Computed values

[r²SCAN+D3(BJ)-ATM] antiferrodistortive SrTiO3: unit cell volume (Z = 4) = 236.7 Å³, volume per atom = 11.84 Å³
[r²SCAN+rVV10] BaHfN2 (space group P63/mmc): conventional cell volume = 122.2 Å³, number of formula units Z = 2
[LDA] Zn6S3SeTe2 (space group Pmm2): unit cell volume (12 atoms) = 262.8 Å³, volume per atom = 21.90 Å³
[r²SCAN] Pt2CuGa (space group Cmmm): unit cell volume = 111.8 Å³, number of formula units Z = 2, volume per atom = 13.98 Å³
[r²SCAN+U] CaVP2O7 (space group P-1): unit-cell volume (Z = 2) = 256.3 Å³
[r²SCAN] GeSi2 (space group Imm2): unit cell volume = 250.7 Å³, number of formula units Z = 4
[r²SCAN] Sc2AlIn3Se6 (space group Cm) (remark: doubtful: the cells may differ in a second way, such as a distortion that only some of them made, so their differences needn't come from the stated change): conventional cell volume = 634.1 Å³, number of formula units Z = 2
[rigid-ion Morse (force field)] Mg2ZrO4 (space group Imma): volume of the conventional unit cell = 336.5 Å³, number of atoms in the cell = 28
[PBE+D3(BJ)] PdPbBi (space group I4mm): cell volume V (Z = 2) = 143.9 Å³, volume per atom = 23.99 Å³
[GGA-PBEsol] RhCo3Ag2 (space group Amm2): unit-cell volume (12 atoms) = 157.8 Å³, volume per atom = 13.15 Å³
[LDA] WCoSi (space group F-43m): cell volume V = 163.3 Å³, number of atoms in the cell = 12
[r²SCAN+rVV10] Cs3IF2 (space group Immm): unit cell volume = 437.3 Å³, number of formula units Z = 2
[r²SCAN+rVV10] CaAg2RhCl8 (space group P2/m): unit cell volume (Z = 1) = 280.7 Å³
[rigid-ion Morse (force field)] Ba2Sr4ZrO8 (space group I4/mmm): unit cell volume = 568.1 Å³, number of formula units Z = 2
[r²SCAN] MgHgSeTe (space group Pmm2): unit cell volume = 124.4 Å³, number of formula units Z = 1
[r²SCAN] Sr5Rh14B10 (space group Fmmm): unit cell volume (116 atoms) = 1597 Å³
[r²SCAN] Ag2MnPbSe4 (space group I-42m): unit cell volume = 442.8 Å³, number of formula units Z = 2, volume per atom = 27.67 Å³
[PET-MAD-S 1.6 (machine-learned potential)] CdZnO2 (space group P3m1): unit cell volume = 55.57 Å³, number of formula units Z = 1, volume per atom = 13.89 Å³
[BEEF-vdW] Ti3Te2 (space group I4/mmm): unit cell volume = 226.1 Å³, number of atoms in the cell = 10
[rev-vdW-DF2] Ta2GaSe2 (space group R-3m): unit cell volume (hexagonal axes) = 294.0 Å³, number of formula units Z = 3, volume per atom = 19.60 Å³
[r²SCAN] CsLiCdO2 (space group C2/m): cell volume (20 atoms) = 340.7 Å³, volume per atom = 17.03 Å³
[r²SCAN] SiOSe (space group P21/c): unit cell volume = 269.3 Å³, number of atoms in the cell = 12
[GGA-PBEsol] NaCl-type BaTe: volume of the unit cell = 334.5 Å³, number of atoms in the cell = 8, volume per atom = 41.81 Å³
[PET-MAD-S 1.6 (machine-learned potential)] InNbF6 (space group Fm-3m): conventional cell volume = 830.2 Å³, number of formula units Z = 4, volume per atom = 25.94 Å³
[rev-vdW-DF2] S (space group C2/c): cell volume V (40 atoms) = 1000 Å³
[r²SCAN+rVV10] ordered In0.5Al0.5As (space group R3m): cell volume (hexagonal axes) = 303.6 Å³, number of atoms in the cell = 12
[LDA] BiSeBr (space group Pnma): unit-cell volume (Z = 4) = 334.1 Å³
[PET-OMat-S (machine-learned potential)] Ca6Y2O (space group Fm-3m): unit cell volume = 1195 Å³, number of atoms in the cell = 36
[r²SCAN] ThTiPt4Al2 (space group R-3m): conventional cell volume (hexagonal axes, 24 atoms) = 424.3 Å³
[r²SCAN] Y2MgS4 (space group Cmc21): cell volume (Z = 4) = 606.8 Å³, volume per atom = 21.67 Å³
[optB86b-vdW] Bi(OH)Te·2H2O (space group Cm): unit cell volume (Z = 2) = 287.4 Å³
[rVV10] CdO (space group P4/nmm) (remark: doubtful): cell volume (4 atoms) = 58.68 Å³, volume per atom = 14.67 Å³